Computed values

Task: estimate the r²SCAN+rVV10 result for Zr5P2S4 (#166).
Answer: Zr 4d PDOS at E_F (states/eV/Zr atom) 0.54, P 3p PDOS at E_F (states/eV/P atom) 0.042 and S 3p PDOS at E_F (states/eV/S atom) 0.056